compound, space group, functional, result
Nb4Mo2SiGe3, Amm2, vdW-DF2, unit cell volume 345.3 Å³; number of formula units Z 2
NiRuNb2, P4/mmm, PBEsol, unit cell volume (4 atoms) 58.40 Å³
SnSe2, Pna21, r2SCAN, unit cell volume (12 atoms) 386.9 Å³; volume per atom 32.24 Å³
Zn7PbO8, P3m1, r2SCAN, unit cell volume (Z = 1) 204.3 Å³; volume per atom 12.77 Å³
GaErRb2F6, Fm-3m, r²SCAN+rVV10, unit cell volume (40 atoms) 761.6 Å³; volume per atom 19.04 Å³
TlYSSe, P-6m2, LDA, unit cell volume (Z = 2) 203.9 Å³; volume per atom 25.48 Å³
BiTi7, I4/mmm, PBEsol, unit cell volume (Z = 2) 281.1 Å³
Fe3Ir4Co, I4/mmm, PBEsol, unit cell volume (Z = 2) 197.8 Å³; volume per atom 12.36 Å³